orthorhombic AlAgLa2S5 (Cmc21) / DFT-r2SCAN / Raman shift Δν̃ of the most intense peak 270 cm^-1 / strongest Raman peak area as % of total spectral area 15 / scattering efficiency of the strongest Raman-active phonon 320 ×10⁻⁹ per cm per sr / Raman efficiency summed over all modes 2100 ×10⁻⁹ per cm per sr / Tr(ε∞)/3 6.97
monoclinic SnLaF7 (P21) / DFT-r2SCAN / Raman shift Δν̃ of the most intense peak 619 cm^-1 / strongest Raman peak area as % of total spectral area 35 / scattering efficiency of the strongest Raman-active phonon 29 ×10⁻⁹ per cm per sr / Raman efficiency summed over all modes 82 ×10⁻⁹ per cm per sr / Tr(ε∞)/3 2.16
gamma-Ta2Ba4O9 (P63/m) / DFT-r2SCAN / Raman shift Δν̃ of the most intense peak 803 cm^-1 / strongest Raman peak area as % of total spectral area 17 / scattering efficiency of the strongest Raman-active phonon 67 ×10⁻⁹ per cm per sr / Raman efficiency summed over all modes 410 ×10⁻⁹ per cm per sr / Tr(ε∞)/3 3.63
orthorhombic Pd3K2S4 (Fddd) / DFT-r2SCAN / Raman shift Δν̃ of the most intense peak 359 cm^-1 / strongest Raman peak area as % of total spectral area 48 / scattering efficiency of the strongest Raman-active phonon 2400 ×10⁻⁹ per cm per sr / Raman efficiency summed over all modes 4900 ×10⁻⁹ per cm per sr / Tr(ε∞)/3 6.28
tetragonal Au2CaF8 (I422) / DFT-r2SCAN / Raman shift Δν̃ of the most intense peak 578 cm^-1 / strongest Raman peak area as % of total spectral area 46 / scattering efficiency of the strongest Raman-active phonon 230 ×10⁻⁹ per cm per sr / Raman efficiency summed over all modes 500 ×10⁻⁹ per cm per sr / Tr(ε∞)/3 2.55
monoclinic CrO2F2 (P21/c) / r2SCAN+rVV10 and r2SCAN / Raman shift Δν̃ of the most intense peak 1091 cm^-1 / strongest Raman peak area as % of total spectral area 27 / scattering efficiency of the strongest Raman-active phonon 370 ×10⁻⁹ per cm per sr / Raman efficiency summed over all modes 1300 ×10⁻⁹ per cm per sr / Tr(ε∞)/3 3.03
cubic InAg2Mg (Fm-3m) / DFT-r2SCAN / Raman shift Δν̃ of the most intense peak 85 cm^-1
CsH2PO4 (P21) / DFT-r2SCAN / Raman shift Δν̃ of the most intense peak 2948 cm^-1 / strongest Raman peak area as % of total spectral area 27 / scattering efficiency of the strongest Raman-active phonon 48 ×10⁻⁹ per cm per sr / Raman efficiency summed over all modes 180 ×10⁻⁹ per cm per sr / Tr(ε∞)/3 2.31